Computed values

Q: What does DFT (r2SCAN) give for Mg₃Co₂P₂ [Cmcm]?
A: The energy above hull is 96 meV/atom, the cohesive energy is 3.54 eV/atom, the states at Fermi level is 0.31 per eV per atom, the unenhanced Sommerfeld coefficient is 5.18 mJ/(mol K²) and the density is 4.15 g/cm³.

Q: What does r²SCAN+rVV10 give for Zr₄SnSe₈ [R3̄m]?
A: The energy above hull is 72 meV/atom, the cohesive energy is 5.15 eV/atom, the states at Fermi level is 0.39 per eV per atom, the unenhanced Sommerfeld coefficient is 11.8 mJ/(mol K²), the density is 5.41 g/cm³ and the formation energy with spin-orbit coupling is -1.374 eV/atom.

Task: estimate the r²SCAN+U result for CuMn(PO₄)₂ [P2₁/m].
Answer: energy above hull 52 meV/atom, states at Fermi level 0.10 per eV per atom, unenhanced Sommerfeld coefficient 2.8 mJ/(mol K²) and density 3.52 g/cm³

Q: What does DFT (r2SCAN) give for Ba2In5Ga3 [P-4m2]?
A: The energy above hull is 20 meV/atom, the cohesive energy is 2.95 eV/atom, the states at Fermi level is 0.22 per eV per atom, the unenhanced Sommerfeld coefficient is 5.1 mJ/(mol K²) and the density is 6.47 g/cm³.

Task: estimate the r²SCAN+rVV10, harmonic, at constant volume result for CuMg₂ScTe₄ [I4̄2m] (element: Cu).
Answer: harmonic heat capacity at 298 K by r2SCAN 189.6 J/(mol K)

Task: estimate the r²SCAN, harmonic result for Nb₂CS MAX phase.
Answer: vibrational entropy at 298 K by r2SCAN 93.2 J/(mol K), highest phonon at Γ without the LO shift by r2SCAN 643 cm⁻¹, most imaginary phonon (negative, or 0 if there is none) by r2SCAN 0 cm⁻¹, lowest optical phonon at Γ (negative if imaginary) by r2SCAN 89 cm⁻¹, mean phonon frequency by r2SCAN 296 cm⁻¹ and zero-point energy by r2SCAN 55.0 meV per atom

Q: What does DFT (r2SCAN) give for Nb₃W₂Mo₂ [P1̄]?
A: The energy above hull is 40 meV/atom, the cohesive energy is 6.70 eV/atom, the states at Fermi level is 0.51 per eV per atom, the unenhanced Sommerfeld coefficient is 8.40 mJ/(mol K²), the density is 11.99 g/cm³ and the formation energy with spin-orbit coupling is -0.056 eV/atom.

Q: What does r²SCAN+rVV10 give for non-crystalline Si₀.₆₉B₀.₃₁O₁.₀₄N₀.₅₄ (remark: a learned potential made the glass; the cells have voids)?
A: The vibrational entropy at 300 K is 1.46 k_B per atom and the zero-point energy is 115 meV/atom.

Task: estimate the r²SCAN+U result for BiMgFe₂O₆ [R3].
Answer: energy above hull 85 meV/atom, states at Fermi level 0.07 per eV per atom, unenhanced Sommerfeld coefficient 1.6 mJ/(mol K²), density 6.47 g/cm³ and formation energy with spin-orbit coupling -1.704 eV/atom

Task: estimate the DFT (r2SCAN) result for CaAu₂ZnAl₂ [P3̄m1].
Answer: energy above hull 68 meV/atom, cohesive energy 3.46 eV/atom, states at Fermi level 0.27 per eV per atom, unenhanced Sommerfeld coefficient 3.84 mJ/(mol K²), density 7.88 g/cm³ and formation energy with spin-orbit coupling -0.549 eV/atom

Q: What does DFT (r2SCAN) give for Sc₃Pd₂Ag [P4/mmm]?
A: The energy above hull is 0.0 meV/atom, the cohesive energy is 4.55 eV/atom, the states at Fermi level is 0.67 per eV per atom, the unenhanced Sommerfeld coefficient is 9.48 mJ/(mol K²) and the density is 6.80 g/cm³.

Q: What does DFT (r2SCAN) give for Hf₂Te [C2/m]?
A: The isochoric heat capacity (50 K) is 33.3 J/(mol K), the isochoric heat capacity (100 K) is 58.8 J/(mol K), the isochoric heat capacity (200 K) is 70.2 J/(mol K), the isochoric heat capacity (298 K) is 72.6 J/(mol K), the isochoric heat capacity (600 K) is 74.4 J/(mol K) and the isochoric heat capacity (1000 K) is 74.7 J/(mol K).